{"compound": "MoMnAl2", "space_group": "P4mm", "method": "r2SCAN meta-GGA", "interband ε2 (0.5 eV)": 4.1, "interband ε2 (0.75 eV)": 4.6, "interband ε2 (1 eV)": 9.5, "interband ε2 (1.25 eV)": 22, "interband ε2 (1.5 eV)": 28, "interband ε2 (2 eV)": 30}
{"compound": "AgRhK2H6", "space_group": "P-3m1, #164", "method": "r2SCAN meta-GGA", "electrons per atom (filled shells, H 1s)": 1.3, "band centre from the valence band top (filled shells, H 1s) [eV]": -2.85}